tetragonal Cs2PbO2F2 (I4/mmm) was studied in r2SCAN+rVV10, where its unit cell volume equals 277.2 Å³, its number of atoms in the cell equals 14 and its volume per atom equals 19.80 Å³.
Within PET-OMAD-S (machine-learned potential), B3AlNSb3 (R3m) is found to have a unit cell volume (hexagonal axes, 24 atoms) of 399.3 Å³.